{"formula": "triclinic C11H9CuIN3O", "sg": "P-1, No. 2", "case": "holes", "xc": "HSE06 with spin–orbit coupling", "remark": "The holes are so heavy that they may hop rather than move in bands, which the calculation assumes", "thermopower at 900 K for a doping level of 1e+18 cm⁻³ [μV/K]": 788, "thermopower at 900 K for a doping level of 1e+19 cm⁻³ [μV/K]": 589, "thermopower at 900 K for a doping level of 1e+20 cm⁻³ [μV/K]": 391}